Computed values

With r2SCAN, we obtain for W2TiSiC4 (space group P3m1, #156) a theoretical bandgap energy of 0.00 eV.
With HSE06, we obtain for TeSe3O (space group P1, #1) a theoretical bandgap energy of 1.85 eV.
With revTPSS, we obtain for stannite-type copper cobalt tin selenide a theoretical bandgap energy of 0.00 eV.
With GW (G0W0 from r²SCAN), we obtain for MgSnHfO4 (space group Imma, #74) a theoretical bandgap energy of 2.75 eV.
Calculations on LiInSbS4 (space group Imma, #74) with HSE06 yield a theoretical bandgap energy of 0.00 eV.
With HSE06, we obtain for FrCo(SO4)2 (space group P-1) a theoretical bandgap energy of 2.70 eV.
Calculations on W2(HPO4)3(PO4) (space group P1, #1) with HSE06 yield a theoretical bandgap energy of 1.31 eV.
Calculations on yttrium sesquiselenide (space group P-3m1, #164) (+2.25% shear, axes [1-100] and [0001]) with PBEsol yield a theoretical bandgap energy of 0.98 eV.
Calculations on In4GaN2Sb3 (space group R3m, #160) with LDA yield a theoretical bandgap energy of 0.00 eV.
With HSE06, we obtain for RbEuI3 (space group Cmcm) a theoretical bandgap energy of 3.14 eV.
Calculations on Co2ZnAl (space group Fm-3m, #225) with PBEsol yield a theoretical bandgap energy of 0.00 eV.
Calculations on Cs2V4O9 (space group I-42d, #122) with HSE06 yield a theoretical bandgap energy of 3.79 eV.
Calculations on Hg3ZnS3Se (space group Pm, #6) with r2SCAN (remark: doubtful: the gap is so narrow that the bands may be crossed or inverted) yield a theoretical bandgap energy of 0.14 eV.
With HSE06, we obtain for Li3Al2RhO6 (space group C2/m, #12) a theoretical bandgap energy of 4.44 eV.
Calculations on Ti3CS (space group Cmcm) with r2SCAN yield a theoretical bandgap energy of 0.00 eV.
With HISS, we obtain for DyCuPb (space group P4_2/mmc, #131) a theoretical bandgap energy of 0.00 eV.
Calculations on C2H5Cl (space group P2_1/c, #14) (external pressure of 1 GPa) with LDA yield a theoretical bandgap energy of 5.13 eV.
With HSE06, we obtain for K2Zn2BiAs (space group P-6m2) a theoretical bandgap energy of 0.00 eV.
With HSE06, we obtain for SrV2O4 (space group Pmmn, #59) a theoretical bandgap energy of 2.59 eV.
With HSE06, we obtain for InHfZn (space group I4mm, #107) a theoretical bandgap energy of 0.00 eV.
With r2SCAN, we obtain for ZnGa3Al3 (space group P6_3/m, #176) a theoretical bandgap energy of 0.00 eV.
With HSE06, we obtain for TlPb2BiO4 (space group P4mm, #99) a theoretical bandgap energy of 1.84 eV.
Measurements on CdI2 (phase not stated) find a band gap of 3.48 eV. With HSE06, we obtain for 8H-cadmium(II) iodide (space group P3m1, #156) a theoretical bandgap energy of 3.23 eV.
Calculations on ordered Ge0.5Si0.5C (space group R3m, #160) (uniaxial strain ε = -0.5% along [0001]) with HSE06 yield a theoretical bandgap energy of 1.17 eV.
Calculations on LiCa2PaS5 (space group Cmc2_1, #36) with r²SCAN+rVV10 yield a theoretical bandgap energy of 1.90 eV.
Calculations on Si6C6H7 (space group Cc, #9) with HSE06 yield a theoretical bandgap energy of 3.58 eV.
With HSE06, we obtain for KAg3VTe4 (space group R3m, #160) a theoretical bandgap energy of 0.00 eV.
With r2SCAN, we obtain for SnTaS4 (space group P3m1) a theoretical bandgap energy of 0.10 eV.
With RS-DDH, we obtain for YHBrI (space group P6_3mc, #186) a theoretical bandgap energy of 4.58 eV.
Calculations on K2BeSnF6 (space group P1, #1) with HSE06 yield a theoretical bandgap energy of 5.91 eV.
Calculations on Ag2Cr2AsS6 (space group C2/m, #12) with HSE06 yield a theoretical bandgap energy of 0.92 eV.
Calculations on C4O6 (space group P2_1/c, #14) (external pressure of 2 GPa) with rVV10 yield a theoretical bandgap energy of 3.43 eV.